First-principles data

According to r²SCAN, RhAu8 (I4/mmm) has an absorptive part of the interband relative permittivity at 3 eV of 9.2 and an absorptive part of the interband relative permittivity at 5 eV of 5.4.

According to r²SCAN, Mg2Pt5CuB2 (P4/mbm) has an absorptive part of the interband relative permittivity at 3 eV of 13 and an absorptive part of the interband relative permittivity at 5 eV of 6.1.

According to r²SCAN, Rh2IrAu (P4/mmm) has an absorptive part of the interband relative permittivity at 0.5 eV of 181, an absorptive part of the interband relative permittivity at 0.75 eV of 118, an absorptive part of the interband relative permittivity at 1 eV of 98, an absorptive part of the interband relative permittivity at 1.25 eV of 65, an absorptive part of the interband relative permittivity at 1.5 eV of 47 and an absorptive part of the interband relative permittivity at 2 eV of 29.

At the r²SCAN level, Au8Zn (I4/mmm) shows an absorptive part of the interband relative permittivity at 0.5 eV of 65, an absorptive part of the interband relative permittivity at 0.75 eV of 21, an absorptive part of the interband relative permittivity at 1 eV of 11, an absorptive part of the interband relative permittivity at 1.25 eV of 7.0, an absorptive part of the interband relative permittivity at 1.5 eV of 4.9 and an absorptive part of the interband relative permittivity at 2 eV of 2.6.

According to r²SCAN, Ni6AlB3 (Cmc21) has an absorptive part of the interband relative permittivity at 3 eV of 11 and an absorptive part of the interband relative permittivity at 5 eV of 9.5.

According to r²SCAN, Ba2Au3Ga (Pmm2) has an absorptive part of the interband relative permittivity at 0.5 eV of 64, an absorptive part of the interband relative permittivity at 0.75 eV of 37, an absorptive part of the interband relative permittivity at 1 eV of 24, an absorptive part of the interband relative permittivity at 1.25 eV of 23, an absorptive part of the interband relative permittivity at 1.5 eV of 17 and an absorptive part of the interband relative permittivity at 2 eV of 8.8.

At the r²SCAN level, Ti4AgN2 (Cmcm) shows an absorptive part of the interband relative permittivity at 0.5 eV of 53, an absorptive part of the interband relative permittivity at 0.75 eV of 53, an absorptive part of the interband relative permittivity at 1 eV of 42, an absorptive part of the interband relative permittivity at 1.25 eV of 32, an absorptive part of the interband relative permittivity at 1.5 eV of 25 and an absorptive part of the interband relative permittivity at 2 eV of 18.

According to r²SCAN, Ca2Ir4Ga3Al (P-4m2) has an absorptive part of the interband relative permittivity at 3 eV of 11 and an absorptive part of the interband relative permittivity at 5 eV of 5.0.

At the r²SCAN level, Sc2Mg3Al2 (Cmmm) shows an absorptive part of the interband relative permittivity at 0.5 eV of 56, an absorptive part of the interband relative permittivity at 0.75 eV of 60, an absorptive part of the interband relative permittivity at 1 eV of 60, an absorptive part of the interband relative permittivity at 1.25 eV of 60, an absorptive part of the interband relative permittivity at 1.5 eV of 34 and an absorptive part of the interband relative permittivity at 2 eV of 21.

At the r²SCAN level, MgVGe (P4/nmm) shows an absorptive part of the interband relative permittivity at 0.5 eV of 20, an absorptive part of the interband relative permittivity at 0.75 eV of 26, an absorptive part of the interband relative permittivity at 1 eV of 23, an absorptive part of the interband relative permittivity at 1.25 eV of 23, an absorptive part of the interband relative permittivity at 1.5 eV of 21 and an absorptive part of the interband relative permittivity at 2 eV of 18.

According to r²SCAN, Y6SbP3Se2 (C2/m) has an absorptive part of the interband relative permittivity at 0.5 eV of 3.9, an absorptive part of the interband relative permittivity at 0.75 eV of 1.5, an absorptive part of the interband relative permittivity at 1 eV of 1.4, an absorptive part of the interband relative permittivity at 1.25 eV of 2.6, an absorptive part of the interband relative permittivity at 1.5 eV of 2.7 and an absorptive part of the interband relative permittivity at 2 eV of 4.7.

According to r²SCAN, La2ZnAl (Pmm2) has an absorptive part of the interband relative permittivity at 3 eV of 13 and an absorptive part of the interband relative permittivity at 5 eV of 5.7.

According to r²SCAN, MnRhAl2 (P4/mmm) has an absorptive part of the interband relative permittivity at 0.5 eV of 25, an absorptive part of the interband relative permittivity at 0.75 eV of 24, an absorptive part of the interband relative permittivity at 1 eV of 22, an absorptive part of the interband relative permittivity at 1.25 eV of 19, an absorptive part of the interband relative permittivity at 1.5 eV of 17 and an absorptive part of the interband relative permittivity at 2 eV of 14.

According to r²SCAN, TaPt6Cu (P4/mmm) has an absorptive part of the interband relative permittivity at 0.5 eV of 29, an absorptive part of the interband relative permittivity at 0.75 eV of 38, an absorptive part of the interband relative permittivity at 1 eV of 46, an absorptive part of the interband relative permittivity at 1.25 eV of 44, an absorptive part of the interband relative permittivity at 1.5 eV of 38 and an absorptive part of the interband relative permittivity at 2 eV of 39.

At the r²SCAN level, La4PtAgAu2 (R-3m) shows an absorptive part of the interband relative permittivity at 3 eV of 6.8 and an absorptive part of the interband relative permittivity at 5 eV of 9.6.

According to r²SCAN, Ta4ZnAlC2 (P-6m2) has an absorptive part of the interband relative permittivity at 3 eV of 15 and an absorptive part of the interband relative permittivity at 5 eV of 8.9.

According to r²SCAN, RuRh6Pd (P4/mmm) has an absorptive part of the interband relative permittivity at 0.5 eV of 234, an absorptive part of the interband relative permittivity at 0.75 eV of 147, an absorptive part of the interband relative permittivity at 1 eV of 87, an absorptive part of the interband relative permittivity at 1.25 eV of 61, an absorptive part of the interband relative permittivity at 1.5 eV of 47 and an absorptive part of the interband relative permittivity at 2 eV of 31.

According to r²SCAN, Y2IrSi3 (Fmmm) has an absorptive part of the interband relative permittivity at 3 eV of 16 and an absorptive part of the interband relative permittivity at 5 eV of 8.6.

According to r²SCAN, Ca3La2Ir2 (C2/m) has an absorptive part of the interband relative permittivity at 3 eV of 11 and an absorptive part of the interband relative permittivity at 5 eV of 5.8.

At the r²SCAN level, NdAu2In (Fm-3m) shows an absorptive part of the interband relative permittivity at 0.5 eV of 52, an absorptive part of the interband relative permittivity at 0.75 eV of 59, an absorptive part of the interband relative permittivity at 1 eV of 46, an absorptive part of the interband relative permittivity at 1.25 eV of 38, an absorptive part of the interband relative permittivity at 1.5 eV of 31 and an absorptive part of the interband relative permittivity at 2 eV of 9.7.

At the r²SCAN level, Ca2Pd4GeSb3 (P-4m2) shows an absorptive part of the interband relative permittivity at 0.5 eV of 61, an absorptive part of the interband relative permittivity at 0.75 eV of 41, an absorptive part of the interband relative permittivity at 1 eV of 30, an absorptive part of the interband relative permittivity at 1.25 eV of 21, an absorptive part of the interband relative permittivity at 1.5 eV of 16 and an absorptive part of the interband relative permittivity at 2 eV of 8.0.

According to r²SCAN+rVV10, AgGa2Se4 (P-42m) has an absorptive part of the interband relative permittivity at 3 eV of 1.5 and an absorptive part of the interband relative permittivity at 5 eV of 8.1.

According to r²SCAN, Y2AgIn8 (P4/mmm) has an absorptive part of the interband relative permittivity at 0.5 eV of 107, an absorptive part of the interband relative permittivity at 0.75 eV of 61, an absorptive part of the interband relative permittivity at 1 eV of 45, an absorptive part of the interband relative permittivity at 1.25 eV of 37, an absorptive part of the interband relative permittivity at 1.5 eV of 35 and an absorptive part of the interband relative permittivity at 2 eV of 24.

According to r²SCAN, Ni8P2S (C2/m) has an absorptive part of the interband relative permittivity at 0.5 eV of 63, an absorptive part of the interband relative permittivity at 0.75 eV of 50, an absorptive part of the interband relative permittivity at 1 eV of 43, an absorptive part of the interband relative permittivity at 1.25 eV of 34, an absorptive part of the interband relative permittivity at 1.5 eV of 27 and an absorptive part of the interband relative permittivity at 2 eV of 19.

According to r²SCAN, MnU2N3 (Immm) has an absorptive part of the interband relative permittivity at 3 eV of 7.6 and an absorptive part of the interband relative permittivity at 5 eV of 8.7.

At the r²SCAN level, Ta2Rh3Ir3 (Pmmm) shows an absorptive part of the interband relative permittivity at 0.5 eV of 11, an absorptive part of the interband relative permittivity at 0.75 eV of 17, an absorptive part of the interband relative permittivity at 1 eV of 34, an absorptive part of the interband relative permittivity at 1.25 eV of 40, an absorptive part of the interband relative permittivity at 1.5 eV of 24 and an absorptive part of the interband relative permittivity at 2 eV of 30.

According to r²SCAN, FeNi6Pd (P-6m2) has an absorptive part of the interband relative permittivity at 3 eV of 13 and an absorptive part of the interband relative permittivity at 5 eV of 5.4.

At the r²SCAN level, La2Rh3Pt (R-3m) shows an absorptive part of the interband relative permittivity at 3 eV of 18 and an absorptive part of the interband relative permittivity at 5 eV of 8.6.

According to r²SCAN, Y2RuSnC (P4/mmm) has an absorptive part of the interband relative permittivity at 3 eV of 11 and an absorptive part of the interband relative permittivity at 5 eV of 7.5.

According to r²SCAN+rVV10, Sr6P3O2 (I4/mmm) has an absorptive part of the interband relative permittivity at 3 eV of 1.5 and an absorptive part of the interband relative permittivity at 5 eV of 6.0.

At the r²SCAN level, Ba2AuZn2 (C2/m) shows an absorptive part of the interband relative permittivity at 0.5 eV of 76, an absorptive part of the interband relative permittivity at 0.75 eV of 53, an absorptive part of the interband relative permittivity at 1 eV of 35, an absorptive part of the interband relative permittivity at 1.25 eV of 26, an absorptive part of the interband relative permittivity at 1.5 eV of 19 and an absorptive part of the interband relative permittivity at 2 eV of 8.8.

According to r²SCAN, Ca2PdGe (Amm2) has an absorptive part of the interband relative permittivity at 3 eV of 11 and an absorptive part of the interband relative permittivity at 5 eV of 5.6.